Simulation summary

Na2YAgBr6 (R3); DFT (LDA); formation energy -1.74 eV atom⁻¹